Computed values

1. ZrCuP2 (space group P4/nmm): r2SCAN (remark: metallic, and in good metals electrons carry most of the heat) electronic thermal conductivity from the Wiedemann–Franz law at 300 K 26 W m⁻¹ K⁻¹, B/G 2.04, longitudinal wave velocity 6.24 km/s, transverse elastic wave velocity v_t 3.40 km/s, average acoustic velocity 3.79 km/s, characteristic Debye temperature Θ 457 K, minimum lattice thermal conductivity κ_min 1.2 W m⁻¹ K⁻¹
2. Y2IrGa3 (space group #8): r2SCAN (remark: metallic, and in good metals electrons carry most of the heat) electronic contribution to the thermal conductivity (WF law, PBEsol, 300 K) 16 W m⁻¹ K⁻¹, B/G 2.12, longitudinal wave velocity 4.41 km/s, transverse elastic wave velocity v_t 2.37 km/s, average acoustic velocity 2.65 km/s, characteristic Debye temperature Θ 292 K, minimum lattice thermal conductivity κ_min 0.70 W m⁻¹ K⁻¹
3. HfTiPd2Cu2Al2 (space group P-4m2): r2SCAN (remark: metallic, and in good metals electrons carry most of the heat) electronic thermal conductivity from the Wiedemann–Franz law at 300 K 18 W m⁻¹ K⁻¹, B/G 3.44, longitudinal wave velocity 5.06 km/s, transverse elastic wave velocity v_t 2.32 km/s, average acoustic velocity 2.61 km/s, characteristic Debye temperature Θ 316 K, minimum lattice thermal conductivity κ_min 0.89 W m⁻¹ K⁻¹
4. Sc4O3N (space group #221): r2SCAN (remark: metallic, and in good metals electrons carry most of the heat) electronic thermal conductivity from the Wiedemann–Franz law at 300 K 44 W m⁻¹ K⁻¹, B/G 1.45, longitudinal wave velocity 9.19 km/s, transverse elastic wave velocity v_t 5.51 km/s, average acoustic velocity 6.09 km/s, characteristic Debye temperature Θ 815 K, minimum lattice thermal conductivity κ_min 2.3 W m⁻¹ K⁻¹
5. ZrBi (space group #63): r2SCAN (remark: metallic, and in good metals electrons carry most of the heat) electronic thermal conductivity from the Wiedemann–Franz law at 300 K 6.4 W m⁻¹ K⁻¹, B/G 1.68, longitudinal wave velocity 4.03 km/s, transverse elastic wave velocity v_t 2.32 km/s, average acoustic velocity 2.58 km/s, characteristic Debye temperature Θ 261 K, minimum lattice thermal conductivity κ_min 0.56 W m⁻¹ K⁻¹
6. Ta5Ge3 (space group #140): r2SCAN (remark: metallic, and in good metals electrons carry most of the heat) electronic thermal conductivity from the Wiedemann–Franz law at 300 K 22 W m⁻¹ K⁻¹, B/G 1.81, longitudinal wave velocity 5.14 km/s, transverse elastic wave velocity v_t 2.90 km/s, average acoustic velocity 3.22 km/s, characteristic Debye temperature Θ 377 K, minimum lattice thermal conductivity κ_min 0.94 W m⁻¹ K⁻¹
7. Ta3B4 (space group #71): r2SCAN (remark: metallic, and in good metals electrons carry most of the heat) electronic thermal conductivity from the Wiedemann–Franz law at 300 K 76 W m⁻¹ K⁻¹, B/G 1.38, longitudinal wave velocity 6.72 km/s, transverse elastic wave velocity v_t 4.08 km/s, average acoustic velocity 4.51 km/s, characteristic Debye temperature Θ 617 K, minimum lattice thermal conductivity κ_min 1.7 W m⁻¹ K⁻¹
8. PdAgSn4 (space group #123): r2SCAN (remark: metallic, and in good metals electrons carry most of the heat) electronic thermal conductivity from the Wiedemann–Franz law at 300 K 41 W m⁻¹ K⁻¹, B/G 6.19, longitudinal wave velocity 3.35 km/s, transverse elastic wave velocity v_t 1.22 km/s, average acoustic velocity 1.39 km/s, characteristic Debye temperature Θ 143 K, minimum lattice thermal conductivity κ_min 0.39 W m⁻¹ K⁻¹
9. Ba3BiO (space group #221): r²SCAN+rVV10 (remark: metallic, and in good metals electrons carry most of the heat) Wiedemann–Franz estimate of the electron thermal conductivity in r2SCAN at 300 K 17 W m⁻¹ K⁻¹, B/G 1.79, longitudinal wave velocity 3.37 km/s, transverse elastic wave velocity v_t 1.91 km/s, average acoustic velocity 2.12 km/s, characteristic Debye temperature Θ 200 K, minimum lattice thermal conductivity κ_min 0.40 W m⁻¹ K⁻¹
10. Nb5Si3 (space group #140), at 300 kelvin: r2SCAN (remark: metallic, and in good metals electrons carry most of the heat; the lattice part leaves out scattering by electrons, so may be too high) electronic thermal conductivity from the Wiedemann–Franz law at 300 K 29 W m⁻¹ K⁻¹, phonon thermal conductivity in the a direction inside one 100 nm grain 7.1 W m⁻¹ K⁻¹, intragranular κ_lat along the b axis (grain size 100 nm) 7.1 W m⁻¹ K⁻¹, lattice thermal conductivity κ_L of an individual 100 nm crystallite along the c axis 8.2 W m⁻¹ K⁻¹
11. Nb2Se (space group C2/m), at 300 K: r2SCAN (remark: metallic, and in good metals electrons carry most of the heat; the lattice part leaves out scattering by electrons, so may be too high) electronic thermal conductivity from the Wiedemann–Franz law at 300 K 6.7 W m⁻¹ K⁻¹, a-axis lattice thermal conductivity 4.9 W m⁻¹ K⁻¹, κ_L,b 11 W m⁻¹ K⁻¹, κ_L,c 5.0 W m⁻¹ K⁻¹